formula; symmetry; method; linear strain along a (%) per 1% increase in volume; percent change in lattice parameter c per 1% change in volume
europium osmium phosphide EuOs2P2; I4/mmm, no. 139; DFT-r2SCAN; 0.06; 0.88